* CuZnSb$_2$ (P$\bar{3}$m1, No. 164): r2SCAN meta-GGA minimum Cu–Zn interatomic distance 2.59 angstrom, minimum Cu–Sb interatomic distance 2.76 angstrom
* C17H18O3S (P-1): r²SCAN+rVV10 minimum H–O interatomic distance 0.98 angstrom, minimum C–H interatomic distance 1.08 angstrom, minimum C–O interatomic distance 1.36 angstrom, shortest C–C bond length 1.38 angstrom, minimum O–S interatomic distance 1.51 angstrom
* AuBiAs (P3m1): r2SCAN meta-GGA minimum Au–As interatomic distance 2.64 angstrom, minimum Au–Bi interatomic distance 2.89 angstrom
* La$_3$AuSiSe$_7$ (P6$_3$, No. 173): r²SCAN+rVV10 minimum Si–Se interatomic distance 2.25 angstrom, minimum Au–Se interatomic distance 2.53 angstrom, minimum La–Se interatomic distance 3.03 angstrom
* Ba$_3$Se$_2$Br$_2$ (C2/m, No. 12): r²SCAN+rVV10 minimum Ba–Se interatomic distance 3.21 angstrom, minimum Ba–Br interatomic distance 3.29 angstrom
* Au$_3$Ga$_2$ (Pnma, No. 62): r2SCAN meta-GGA minimum Au–Ga interatomic distance 2.61 angstrom
* VCo$_9$Al$_2$ (P4/mmm, No. 123): r2SCAN meta-GGA shortest Co–Co bond length 2.50 angstrom, minimum V–Co interatomic distance 2.50 angstrom, minimum Co–Al interatomic distance 2.52 angstrom
* Y$_3$NiIn$_3$Sn$_2$ (P$\bar{6}$2m, No. 189): r2SCAN meta-GGA minimum Ni–In interatomic distance 2.78 angstrom, minimum Y–Ni interatomic distance 2.91 angstrom, minimum In–Sn interatomic distance 2.99 angstrom
* Hf$_3$Fe$_4$Ge$_4$ (Immm, No. 71): r2SCAN meta-GGA minimum Fe–Ge interatomic distance 2.40 angstrom, minimum Hf–Ge interatomic distance 2.80 angstrom
* Cu$_9$ZnGa$_2$ (P4/mmm, No. 123): r2SCAN meta-GGA shortest Cu–Cu bond length 2.56 angstrom, minimum Cu–Zn interatomic distance 2.56 angstrom, minimum Cu–Ga interatomic distance 2.57 angstrom
* Fr$_2$LiAs (Cmcm, No. 63): r²SCAN+rVV10 minimum Li–As interatomic distance 2.47 angstrom, minimum Fr–Li interatomic distance 3.82 angstrom
* RbKZn$_2$As$_2$ (P$\bar{3}$m1, No. 164): r²SCAN+rVV10 minimum Zn–As interatomic distance 2.43 angstrom, minimum K–Zn interatomic distance 3.50 angstrom, minimum Rb–As interatomic distance 3.64 angstrom
* NiS (P4$_2$/mnm, No. 136): r2SCAN meta-GGA minimum Ni–S interatomic distance 2.16 angstrom
* Rb$_3$CoRh$_2$S$_6$ (C2/m, No. 12): r2SCAN meta-GGA minimum Co–S interatomic distance 2.34 angstrom, minimum Rh–S interatomic distance 2.41 angstrom, minimum Rb–S interatomic distance 3.20 angstrom
* Rb$_2$WF$_6$ (P$\bar{3}$m1, No. 164): r²SCAN+U minimum W–F interatomic distance 1.98 angstrom, minimum Rb–F interatomic distance 2.92 angstrom
* Pd$_8$Pt$_2$In (C2/m, No. 12): r2SCAN meta-GGA shortest Pd–Pd bond length 2.76 angstrom, minimum Pd–Pt interatomic distance 2.76 angstrom, minimum Pd–In interatomic distance 2.78 angstrom
* La$_2$In$_8$Sn (P4/mmm, No. 123): r2SCAN meta-GGA minimum In–Sn interatomic distance 3.15 angstrom, shortest In–In bond length 3.32 angstrom, minimum La–In interatomic distance 3.32 angstrom
* Ba$_2$Au$_6$AlGe (Immm, No. 71): r2SCAN meta-GGA minimum Au–Al interatomic distance 2.51 angstrom, minimum Au–Ge interatomic distance 2.54 angstrom, minimum Ba–Au interatomic distance 3.52 angstrom
* LaPdPt (Imma, No. 74): r2SCAN meta-GGA shortest Pd–Pd bond length 2.75 angstrom, minimum Pd–Pt interatomic distance 2.77 angstrom, minimum La–Pt interatomic distance 3.24 angstrom
* Sn$_2$BiAs (R$\bar{3}$m, No. 166): r²SCAN+rVV10 minimum Sn–As interatomic distance 2.90 angstrom, minimum Sn–Bi interatomic distance 3.12 angstrom
* KBa$_2$ReO$_6$ (P2$_1$/c, No. 14): r2SCAN meta-GGA minimum Re–O interatomic distance 1.88 angstrom, minimum K–O interatomic distance 2.58 angstrom, minimum Ba–O interatomic distance 2.65 angstrom
* AgZnTe$_2$ (I$\bar{4}$2d, No. 122): r²SCAN+rVV10 minimum Zn–Te interatomic distance 2.61 angstrom, minimum Ag–Te interatomic distance 2.72 angstrom
* PrPO4 (P21/c): r2SCAN meta-GGA minimum P–O interatomic distance 1.53 angstrom, minimum Pr–O interatomic distance 2.46 angstrom
* Ba$_2$TiS$_4$ (I4/mmm, No. 139): r²SCAN+rVV10 minimum Ti–S interatomic distance 2.37 angstrom, minimum Ba–S interatomic distance 3.11 angstrom
* K3Sr2PaS6 (C2/m): r²SCAN+rVV10 minimum Pa–S interatomic distance 2.67 angstrom, minimum Sr–S interatomic distance 2.98 angstrom, minimum K–S interatomic distance 3.13 angstrom
* Ba$_2$YF$_7$ (P2$_1$/c, No. 14): r2SCAN meta-GGA minimum Y–F interatomic distance 2.20 angstrom, minimum Ba–F interatomic distance 2.63 angstrom
* Ca$_2$Ga$_2$O$_2$Se$_3$ (P$\bar{3}$m1, No. 164): r²SCAN+rVV10 minimum Ga–O interatomic distance 1.77 angstrom, minimum Ca–O interatomic distance 2.44 angstrom, minimum Ga–Se interatomic distance 2.46 angstrom, minimum Ca–Se interatomic distance 2.86 angstrom
* Nb5NiRu6 (Immm): r2SCAN meta-GGA minimum Nb–Ru interatomic distance 2.57 angstrom, minimum Ni–Ru interatomic distance 2.77 angstrom
* AuGeTe$_3$ (C2/m, No. 12): r²SCAN+rVV10 minimum Ge–Te interatomic distance 2.64 angstrom, minimum Au–Te interatomic distance 2.70 angstrom
* Ti5Mn4Ag (P4/mmm): r2SCAN meta-GGA minimum Ti–Mn interatomic distance 2.52 angstrom, minimum Ti–Ag interatomic distance 2.91 angstrom
* HfCu$_2$As$_2$ (P$\bar{3}$m1, No. 164): r2SCAN meta-GGA minimum Cu–As interatomic distance 2.40 angstrom, minimum Hf–As interatomic distance 2.74 angstrom
* NbNi$_2$TeSe$_2$ (P2$_1$/m, No. 11): r²SCAN+rVV10 minimum Ni–Se interatomic distance 2.35 angstrom, minimum Nb–Se interatomic distance 2.50 angstrom, minimum Ni–Te interatomic distance 2.50 angstrom